{"formula": "monoclinic (H3O)Al(H5O2)F5·2H2O", "sg": "#7", "xc": "r2SCAN+rVV10", "spontaneous polarization [μC/cm²]": 3.8, "upper limit of the energy barrier to polarisation reversal [meV atom⁻¹]": 0.3, "upper limit on the depth of the polar energy well [meV atom⁻¹]": 0.3, "nonpolar reference energy per atom above the polar state [meV atom⁻¹]": 0.3}
{"formula": "Na2AgRuF8", "sg": "Cmmm", "xc": "r2SCAN", "m*_DOS (electrons) [m0]": 4.3, "Nc at 300 K [cm⁻³]": 2.3e+20, "gap to the next-higher conduction band in the same spin channel [eV]": 0.22, "hole mass [m0]": 1.1, "hole DOS effective mass [m0]": 7.2, "Nv at 300 K [cm⁻³]": 4.8e+20}
{"formula": "HfCrAs2", "sg": "P-3m1", "xc": "r2SCAN", "minimum Cr–As interatomic distance [angstrom]": 2.57, "minimum Hf–As interatomic distance [angstrom]": 2.72}
{"formula": "orthorhombic ZnAg2KF5", "sg": "#71", "xc": "r2SCAN", "electron effective mass along c [m0]": 0.46, "electron effective mass along a [m0]": 0.54, "electron mass parallel to the b-axis [m0]": 0.54}
{"formula": "monoclinic InSe2", "sg": "#12", "xc": "r2SCAN+D3(BJ)", "theoretical minimum direct band gap [eV]": 0.829}
{"formula": "monoclinic Ni2Ba2Ge2N", "sg": "#12", "xc": "r2SCAN", "resistivity–mean free path product along the worst axis [×10⁻¹⁶ Ω m²]": 70.4}
{"formula": "tetragonal Bi3Sr5F", "sg": "#140", "xc": "r2SCAN+rVV10", "energy above the hull (EAH) [meV atom⁻¹]": 0.0, "cohesive energy [eV atom⁻¹]": 3.70, "ρ_calc [g cm⁻³]": 5.94, "E_form (SOC) [eV atom⁻¹]": -1.653}
{"formula": "film of CaTe(100) on YNiSb(100)", "xc": "r2SCAN+rVV10 with HSE06 band edges", "valence band offset Ev(CaTe) − Ev(YNiSb) [eV]": -1.47, "conduction band offset Ec(CaTe) − Ec(YNiSb) [eV]": 0.149}
{"formula": "rhombohedral Zn3CdSeTe3", "sg": "#160", "case": "gallium substitutional on cadmium, substituted fraction x = 1/4", "xc": "PET-MAD-S 1.6 (machine-learned potential)", "substitution energy [eV]": 0.76}
{"formula": "NbTa2W3", "sg": "P-3m1", "xc": "HSE06", "remark": "doubtful: it includes the strain energy of another functional's geometry", "formation enthalpy [eV atom⁻¹]": -0.05}
{"formula": "orthorhombic La2CN3Cl", "sg": "#65", "case": "selenium substitutional on chlorine, substituted fraction x = 1/4", "xc": "HSE06", "remark": "doubtful: a hybrid seldom loses a moment, so this one has probably kept a false state from its start", "theoretical max. energy gap near EF [eV]": 2.605, "theoretical energy separation between the highest filled and lowest empty states [eV]": 0.000, "net spin magnetization integrated over the cell [μ_B]": 0.000, "maximum spin magnetic moment on a single atom [μ_B]": 0.000}
{"formula": "hexagonal Cu15Pd", "sg": "#187", "xc": "EAM (force field)", "C44 [GPa]": 25.20, "νH": 0.369, "polycrystalline longitudinal sound velocity [km/s]": 4.571, "polycrystalline shear wave velocity [km/s]": 2.083, "θD from the mean sound velocity [K]": 303.8}
{"formula": "rhombohedral Ba4N2HCl", "sg": "#166", "xc": "optPBE-vdW", "remark": "without LO-TO splitting", "top zone-centre optical mode [cm-1]": 725}
{"formula": "InGa4AsSb4", "sg": "R3m", "xc": "PBEsol", "remark": "without LO-TO splitting", "top zone-centre optical mode [cm-1]": 242}
{"formula": "orthorhombic Sc4Sb3S", "sg": "#65", "xc": "PBEsol", "lowest Γ-point phonon frequency excluding acoustic modes (imaginary reported as negative) [cm-1]": 75.57}
{"formula": "monoclinic C5H6N2OS", "sg": "#14", "xc": "r2SCAN+rVV10", "energy above the hull (EAH) [meV atom⁻¹]": 137, "cohesive energy [eV atom⁻¹]": 4.78, "ρ_calc [g cm⁻³]": 1.59}
{"formula": "orthorhombic MoV11", "sg": "#71", "xc": "rMS-RPBEl", "electronic density of states near the Fermi level (within about 0.4 eV) [states/eV per atom]": 1.529}
{"formula": "(10-2) monoclinic BiRbSiS4 surface", "sg": "#14", "case": "outermost layer Bi, subsurface 2 S, from the bulk band edges", "xc": "r2SCAN+rVV10", "E_vac − E_VBM [eV]": 5.70}
{"formula": "shandite-type Sn2Co3S2", "xc": "r2SCAN", "Co-projected ⟨ωph⟩ [cm-1]": 202, "Sn-projected ⟨ωph⟩ [cm-1]": 118, "S-projected ⟨ωph⟩ [cm-1]": 321}
{"formula": "monoclinic InNaSTe", "sg": "#9", "case": "constrained to the NaGaSTe lattice", "xc": "PBEsol", "lowest Γ-point phonon frequency excluding acoustic modes (imaginary reported as negative) [cm-1]": 14.87, "average electronic part of the relative permittivity": 6.172, "directionally averaged long-wavelength refractive index": 2.484}
{"formula": "WMoTe2Se2", "sg": "P-6m2", "case": "Re on W's site", "xc": "r2SCAN+rVV10 with HSE06 band edges", "no-phonon line energy for hole trapping by the defect in charge state 0 [eV]": 0.68, "E_rel (h⁺ capture at q = 0) [eV]": 0.19, "mean phonon energy Eph for capture of a hole by the 0 charge state [meV]": 16, "lower bound on the Huang–Rhys factor S for hole capture in charge state 0": 11.6, "classical barrier ΔEb for non-radiative hole capture in the 0 charge state [eV]": 0.32, "free-to-bound emission peak (radiative hole capture, initial q = 0) [eV]": 0.49}
{"formula": "WPt5", "sg": "Amm2", "xc": "PET-OMat-S (machine-learned potential)", "remark": "without LO-TO splitting", "top zone-centre optical mode [cm-1]": 173}
{"formula": "hexagonal Sn2AlHf6", "sg": "#189", "xc": "r2SCAN", "total DOS at the Fermi energy calculated with SOC [per eV per atom]": 0.50}
{"formula": "12R-FeNaCs2F6", "xc": "r2SCAN+U", "Cs c-axis RMS displacement at 298 K [angstrom]": 0.135, "rms displacement of Cs perpendicular to c at 298 K [angstrom]": 0.123, "Na c-axis RMS displacement at 298 K [angstrom]": 0.109, "rms displacement of Na perpendicular to c at 298 K [angstrom]": 0.117, "Fe c-axis RMS displacement at 298 K [angstrom]": 0.093, "rms displacement of Fe perpendicular to c at 298 K [angstrom]": 0.097}